First-principles data

Crystal	Symmetry	Theory	Result
Al1 Se1	Fm-3m	SCAN+rVV10	unit-cell volume 159.2 Å³; number of formula units Z 4
Cd1 Pb1 S1 Se1	R3m	PBEsol	unit-cell volume (hexagonal axes, 12 atoms) 286.6 Å³; volume per atom 23.88 Å³